Simulation summary

Within DFT-LDA, BaTiN2 (space group P4/nmm) is found to have a unit cell volume of 122.2 Å³ and a number of atoms in the cell of 8. Ba3SiGe2O9 (space group R-3m) was studied in rigid-ion Morse (force field), where its unit cell volume (hexagonal axes, 45 atoms) equals 582.5 Å³ and its volume per atom equals 12.94 Å³. LiGaGeS4 (space group I-4) was studied in r²SCAN+rVV10, where its unit cell volume equals 300.2 Å³ and its number of atoms in the cell equals 14. PbZnSe2 (space group P-6m2) was studied in rev-vdW-DF2, where its unit cell volume (8 atoms) equals 249.8 Å³. Within MACE-MPA-0 (machine-learned potential), ZrTiCr2N4 (space group P2/m) is found to have a unit cell volume of 77.53 Å³, a number of formula units Z of 1 and a volume per atom of 9.692 Å³. Within r²SCAN, KCa2Ta3O10 (space group P21/c) is found to have a unit cell volume of 440.6 Å³, a number of formula units Z of 2 and a volume per atom of 13.77 Å³. Within EAM (force field), FePtNi (space group P3m1) is found to have a unit cell volume of 36.40 Å³, a number of atoms in the cell of 3 and a volume per atom of 12.13 Å³. Within rSCAN, zinc-blende CdO is found to have a unit cell volume of 129.8 Å³ and a number of atoms in the cell of 8.